Simulation summary

We ran r2SCAN on KBeAs (Pnma, No. 62) and found that its E<sub>form</sub> is -0.56 eV per atom. We ran r2SCAN on Ba2Pd6AuGe (C2/m) and found that its E<sub>form</sub> is -0.58 eV per atom. When Sr<sub>32</sub>O<sub>31</sub> (P2/m, No. 10) is calculated with r2SCAN, the E<sub>form</sub> is -2.90 eV per atom. When chalcopyrite LiGaTe2 (I-42d) is calculated with SCAN, the E<sub>form</sub> is -0.67 eV per atom. When Sn4Ge7Pb (P3m1) is calculated with vdW-DF-cx (remark: doubtful: it includes the strain energy of another functional's geometry), the E<sub>form</sub> is 0.14 eV per atom. When NdTbO<sub>2</sub>(CN<sub>2</sub>) (P3m1, No. 156) is calculated with r2SCAN, the E<sub>form</sub> is -2.33 eV per atom. When C<sub>16</sub>H<sub>14</sub>OS (Pc, No. 7) is calculated with r²SCAN+rVV10, the E<sub>form</sub> is -0.06 eV per atom. When NaCu<sub>2</sub>ScF<sub>8</sub> (I422, No. 97) is calculated with r²SCAN+U, the E<sub>form</sub> is -2.88 eV per atom.